Task: estimate the PET-OMAD-S (machine-learned potential) result for AuCoSi4 (R-3m).
Answer: unit cell volume (hexagonal axes) 266.9 Å³ and number of formula units Z 3

Q: What does PBEsol give for Ge6S2Se7Sn4Te (Pm)?
A: The unit cell volume is 471.1 Å³ and the number of formula units Z is 1.

Task: estimate the PBEsol result for TeZr (P4/nmm).
Answer: unit cell volume (4 atoms) 95.34 Å³ and volume per atom 23.83 Å³

Q: What does r²SCAN give for Cu3LaSi2 (C2/m)?
A: The unit cell volume is 392.4 Å³ and the number of atoms in the cell is 24.

Q: What does r²SCAN give for SrHAsO4·H2O (Pbca)?
A: The unit cell volume is 896.0 Å³, the number of atoms in the cell is 80 and the volume per atom is 11.20 Å³.

Q: What does r²SCAN give for BaGdMg8O16Sr6 (Pm)?
A: The unit cell volume is 445.8 Å³ and the number of formula units Z is 1.

Q: What does r²SCAN give for Al3FeNb2 (P63/mmc)?
A: The unit cell volume is 181.2 Å³, the number of atoms in the cell is 12 and the volume per atom is 15.10 Å³.

Q: What does HSE06 give for CuHf2O32Sc5Ta8 (C2)?
A: The unit cell volume is 1125 Å³, the number of formula units Z is 2 and the volume per atom is 11.72 Å³.

Task: estimate the PBEsol result for IrRu3Zr2 (R-3m).
Answer: unit cell volume (hexagonal axes, Z = 3) 290.6 Å³

Task: estimate the PBEsol result for Na6Al2As3P (Cm).
Answer: unit cell volume 564.1 Å³, number of atoms in the cell 24 and volume per atom 23.50 Å³

Task: estimate the HSE06 result for AlIn2Ga2As5 (Cm).
Answer: unit cell volume 500.2 Å³ and number of formula units Z 2

Task: estimate the PBE result for Cr2La3N6 (I4/mmm).
Answer: unit cell volume (Z = 2) 297.0 Å³

Task: estimate the r²SCANh result for wolframite-type MgMoO4 (P2/c).
Answer: unit cell volume 129.5 Å³ and number of formula units Z 2

Task: estimate the PBEsol result for B4 OZn.
Answer: unit cell volume (Z = 2) 47.08 Å³

Q: What does r²SCAN give for CaYbZn2In2 (P-3m1)?
A: The unit cell volume (6 atoms) is 140.2 Å³ and the volume per atom is 23.36 Å³.

Task: estimate the AM05 result for Al3InN3P (Amm2).
Answer: unit cell volume 218.7 Å³ and number of formula units Z 2